Computed values

When Ag6ZnSn (P-1) is calculated with DFT-r2SCAN, the energy of formation is 0.07 eV per atom.